DFT results

Calculations on C14H10BrN3O3S in P-1 with r2SCAN+rVV10 yield a shortest C–S distance of 1.67 Å and a shortest C–Br distance of 1.90 Å.
With r²SCAN, we obtain for ordered Hf0.5Ti0.5Sb0.5P0.5 in P-3m1 a shortest Ti–P distance of 2.48 Å, a shortest Hf–P distance of 2.56 Å and a shortest Ti–Sb distance of 2.82 Å.
With r2SCAN+rVV10, we obtain for C17H16ClCuN3O2 in P2_1 a shortest Cu–Cl distance of 2.24 Å.
With r²SCAN, we obtain for intermetallic Mg2Pt9Bi in P4/mmm a shortest Mg–Pt distance of 2.76 Å, a closest Pt–Pt contact distance of 2.76 Å and a shortest Pt–Bi distance of 2.81 Å.
Calculations on rubidium sodium osmium fluoride (RbNaOsF6) in P312 with r²SCAN yield a shortest Os–F distance of 1.95 Å, a shortest Na–F distance of 2.30 Å and a shortest Rb–F distance of 2.81 Å.
Calculations on C14H10N4O6Zn in P-1 with r2SCAN+rVV10 yield a shortest O–H distance of 0.98 Å, a shortest C–H distance of 1.08 Å, a shortest C–N distance of 1.16 Å, a shortest C–O distance of 1.24 Å, a closest C–C contact distance of 1.38 Å and a shortest Zn–O distance of 2.10 Å.
With r2SCAN+U, we obtain for 2H-copper(I) ferrite a shortest Cu–O distance of 1.83 Å and a shortest Fe–O distance of 2.03 Å.
With r2SCAN+rVV10, we obtain for GdOAt in P4/nmm a shortest Gd–O distance of 2.28 Å and a shortest Gd–At distance of 3.46 Å.